Computed values

With r2SCAN, we obtain for Au4 Br1 Rb7 in #8 a N(E<sub>F</sub>) including spin-orbit coupling of 0.59 per eV per atom.

With r2SCAN, we obtain for In1 Na1 O1 Se1 in #26 a V<sub>zz</sub>(Na) of -0.70 ×10²¹ V/m², a Na-site field-gradient asymmetry parameter of 0.89, a magnitude of the Na quadrupole coupling constant of 1.75 MHz, a highest pure quadrupole resonance frequency of sodium of 0.982 MHz, a V<sub>zz</sub>(In) of -7.79 ×10²¹ V/m² and an In-site field-gradient asymmetry parameter of 0.14.

With r2SCAN, we obtain for Cs1 F2 Tl1 in #12 an E<sub>f</sub> of -2.36 eV per atom.

With HSE06, we obtain for Ag3 F12 La1 in #167 a computed VBM–CBM gap of 3.58 eV.

Calculations on Sb2Si3O9 in P63/m with r2SCAN+rVV10 yield an electron effective mass for density of states calculations of 3.8 mₑ, a CB effective density of states at room temperature of 1.9e+20 cm^-3, an E<sub>CB2</sub> − E<sub>CB1</sub> of 0.20 eV, a m<sub>h</sub> of 1.7 mₑ, a valence band DOS mass of 1.8 mₑ and an effective density of states in the valence band at room temperature of 6.3e+19 cm^-3.

With HSE06, we obtain for Ca1 K2 O6 P2 in #12 a computed VBM–CBM gap of 6.57 eV.

Calculations on Al4 Ir2 Mn1 in #166 with r2SCAN yield an abs(m<sub>spin</sub>) on Mn (SOC) of 3.55 μ_B and a net spin magnetic moment including spin–orbit interaction of 3.46 μB per formula unit.

Calculations on Ca2 Cr1 O7 V1 in #8 with r2SCAN+U and HSE06 (remark: signs depend on the cell's orientation) yield a piezoelectric modulus e<sub>31</sub> of 0.07 C m⁻², a piezoelectric modulus e<sub>32</sub> of -0.04 C m⁻², a piezoelectric modulus e<sub>33</sub> of -0.01 C m⁻² and a piezoelectric modulus e<sub>35</sub> of -0.01 C m⁻².

With r2SCAN, we obtain for B2 C1 Rh2 Y1 in #139 a modulus of elasticity in shear of 56.0 GPa, an E-modulus of 154 GPa, a Poisson's coefficient ν of 0.38, a ρ of 7.42 g/cm³, an inverse volume compressibility of 214 GPa and a universal elastic anisotropy index of 2.2.

With HSE06, we obtain for Li2AgCrF8 in Cmmm a computed E<sub>g</sub> (direct) of 2.44 eV.

Calculations on As1 Cu1 K2 P1 Rb3 in #166 (ordered R-3m structure with 0% unlike-atom pairs) with r2SCAN yield a volume per atom of 31.8 Å³/atom.

Calculations on Hf8Pd3Zn in P4/mmm with r2SCAN yield a nearest-neighbour bond length d(Hf–Pd) of 2.87 Å and a nearest-neighbour bond length d(Hf–Zn) of 2.89 Å.

Calculations on Sc5MgIr6 in Immm with r2SCAN yield a modulus of elasticity in shear of 86.3 GPa, an E-modulus of 222 GPa, a Poisson's coefficient ν of 0.29, a ρ of 12 g/cm³, an inverse volume compressibility of 176 GPa and a universal elastic anisotropy index of 0.04.

Calculations on Br6 Fr2 Np1 in #225 with r2SCAN+rVV10 yield an electron effective mass for density of states calculations of 11 mₑ, a CB effective density of states at room temperature of 9.8e+20 cm^-3, an energy distance to the next-lowest conduction band with the same spin orientation of 0.00 eV, a m<sub>h</sub> of 17 mₑ, a valence band DOS mass of 13 mₑ and an effective density of states in the valence band at room temperature of 1.2e+21 cm^-3.

Calculations on C<sub>10</sub>H<sub>12</sub>CdN<sub>4</sub>O<sub>4</sub> in #2 with r2SCAN+rVV10 yield a V<sub>zz</sub>(Cd) of 6.24 ×10²¹ V/m² and a Cd-site field-gradient asymmetry parameter of 0.76.

Calculations on Ag2 Ir1 Zn8 in #71 with r2SCAN yield a stiffness coefficient c<sub>44</sub> of 54.7 GPa, a stiffness coefficient c<sub>55</sub> of 60.0 GPa and a stiffness coefficient c<sub>66</sub> of 16.7 GPa.

Calculations on Bi1 P4 Y5 in #166 with r2SCAN yield an avg. Bader charge (Y) of 1.82 e, an avg. Bader charge (Bi) of -1.47 e and an avg. Bader charge (P) of -1.90 e.

Calculations on Ag1 Au2 Mn1 in #123 with r2SCAN yield a saturation magnetisation μ_0M_s of 0.75 T and a spin polarization at the Fermi level of -13 %.

Calculations on As1 O4 Zr1 in #8 with r2SCAN yield an avg. Bader charge (Zr) of 2.73 e, an avg. Bader charge (As) of 2.35 e and an avg. Bader charge (O) of -1.27 e.

With r2SCAN, we obtain for Ti2Mo3Si4 in P21/c an E<sub>f</sub> of -0.58 eV per atom.

Calculations on ordered Cd<sub>0.75</sub>Hg<sub>0.25</sub>S in #65 with r2SCAN yield a computed VBM–CBM gap of 0.27 eV.

With HSE06+SOC, we obtain for mobile holes (h⁺) in Ag1 P3 Se6 in #5 a thermopower S with 1e+18 carriers/cm³ at room temperature of 442 μV/K, a thermopower S with 1e+19 carriers/cm³ at room temperature of 249 μV/K, a thermopower S with 1e+20 carriers/cm³ at room temperature of 96 μV/K and a thermopower S with 1e+21 carriers/cm³ at room temperature of 31 μV/K.

Calculations on the Li-vacancy pair (Li<sub>Zn</sub>–V<sub>Ga</sub>) in Ga1 In1 O4 Zn1 in #10 (modeled as an ordered alloy) with HSE06 (remark: the host may rearrange around Li_Zn–v_Ga(+2); Li_Zn–v_Ga can rearrange into a lower defect; the host may rearrange around v_Ga(0); v_Ga can rearrange into a lower defect) yield an association energy for E<sub>F</sub> at the VBM (energy released on pairing) of 2.81 eV.

Calculations on Rh5 Sb1 in #65 with r2SCAN yield a stiffness coefficient c<sub>11</sub> of 342 GPa, a stiffness coefficient c<sub>12</sub> of 200 GPa, a stiffness coefficient c<sub>13</sub> of 191 GPa, a stiffness coefficient c<sub>22</sub> of 333 GPa, a stiffness coefficient c<sub>23</sub> of 190 GPa and a stiffness coefficient c<sub>33</sub> of 346 GPa.